Computed values

compound  symmetry  functional  result
Y3Sc3ReTe2  P-62m  PBE  unit cell volume (9 atoms) 224.8 Å³
Ti5InSb2  I4/mcm, tetragonal  r2SCAN  conventional cell volume 596.8 Å³; number of formula units Z 4
TaV3Mo4  Pmmm  PET-OMat-S (machine-learned potential)  cell volume (8 atoms) 121.0 Å³
Hf2Nb5  R-3m, rhombohedral  HSE06  conventional cell volume (hexagonal axes) 400.6 Å³; number of formula units Z 3
YH2Br  P21/m  r²SCAN+rVV10  unit-cell volume 125.0 Å³; number of formula units Z 2
Si-III  -  MS0  volume of the conventional unit cell 291.7 Å³; number of atoms in the cell 16; volume per atom 18.23 Å³
In5AlSb6  Cm  r2SCAN  cell volume V (Z = 2) 820.3 Å³
Ga3AlPAs3  R3m, rhombohedral  GFN1-xTB (tight binding)  conventional cell volume (hexagonal axes) 551.9 Å³; number of formula units Z 3